Task: estimate the r2SCAN shifted to the HSE06 gap result for Tl₂Pt₅S₆ in P2₁/c, #14.
Answer: calculated absorption onset relative to the band gap 0.28 eV, direct absorption onset at α = 10 μm⁻¹ 2.16 eV, optical absorption coefficient for vertical transitions at a wavelength of 589 nm 8.2 per μm and ideal PCE at 0.5 μm absorber thickness (direct transitions only) 19.9 %

Q: What does r2SCAN+rVV10 shifted to the HSE06 gap give for MgPuBr4 in P2/m?
A: The calculated absorption onset relative to the band gap is 0.17 eV, the direct absorption onset at α = 10 μm⁻¹ is 1.46 eV and the ideal PCE at 0.5 μm absorber thickness (direct transitions only) is 21.8 %.

Q: What does r2SCAN shifted to the HSE06 gap + spin-orbit coupling give for Ce₂CdN₂Te₂ in P4₂/nmc, #137?
A: The calculated absorption onset relative to the band gap is 0.06 eV, the direct absorption onset at α = 10 μm⁻¹ is 1.57 eV, the optical absorption coefficient for vertical transitions at a wavelength of 589 nm is 20 per μm and the ideal PCE at 0.5 μm absorber thickness (direct transitions only) is 30.5 %.

Task: estimate the r2SCAN+rVV10 shifted to the HSE06 gap result for BiGaSe3 in Ama2.
Answer: calculated absorption onset relative to the band gap 0.36 eV, direct absorption onset at α = 10 μm⁻¹ 2.59 eV, optical absorption coefficient for vertical transitions at a wavelength of 589 nm 0.65 per μm and ideal PCE at 0.5 μm absorber thickness (direct transitions only) 16.5 %

Q: What does r2SCAN+U shifted to the HSE06 gap give for W₂(HPO₄)₃(PO₄) in P1, #1?
A: The calculated absorption onset relative to the band gap is 0.17 eV, the direct absorption onset at α = 10 μm⁻¹ is 3.94 eV, the optical absorption coefficient for vertical transitions at a wavelength of 589 nm is 1.8 per μm and the ideal PCE at 0.5 μm absorber thickness (direct transitions only) is 20.4 %.

Q: What does r2SCAN+rVV10 shifted to the HSE06 gap give for C₁₀H₇N₅O₂ in Cc, #9?
A: The calculated absorption onset relative to the band gap is 0.02 eV, the direct absorption onset at α = 10 μm⁻¹ is 3.49 eV, the optical absorption coefficient for vertical transitions at a wavelength of 589 nm is 0.00 per μm and the ideal PCE at 0.5 μm absorber thickness (direct transitions only) is 13.4 %.

Q: What does r2SCAN shifted to the HSE06 gap give for CaCuN in C2/c, #15?
A: The calculated absorption onset relative to the band gap is 0.00 eV, the direct absorption onset at α = 10 μm⁻¹ is 2.05 eV, the optical absorption coefficient for vertical transitions at a wavelength of 589 nm is 12 per μm and the ideal PCE at 0.5 μm absorber thickness (direct transitions only) is 31.6 %.

Q: What does r2SCAN shifted to the HSE06 gap give for BaEu(OH)2Cl2 in P3m1?
A: The calculated absorption onset relative to the band gap is 0.62 eV, the direct absorption onset at α = 10 μm⁻¹ is 3.74 eV, the optical absorption coefficient for vertical transitions at a wavelength of 589 nm is 0.00 per μm and the ideal PCE at 0.5 μm absorber thickness (direct transitions only) is 3.4 %.